Calculated properties

Compound & Space group & Theory & Largest purely electronic Pockels coefficient r$_{el}$ [pm/V] \\
\hline
rhombohedral BaGa$_2$O(BO$_3$)$_2$ & R32 & r²SCAN & 1.18 \\